Computed values

r2SCAN+rVV10 gives Sb(0001)/1L Sb2Te3 a unrelaxed work of separation of 0.364 J/m², a spacing of 2.90 Å, a work function of the contact of 4.18 eV and a change of vacuum level on adding the sheet of 0.0247 eV.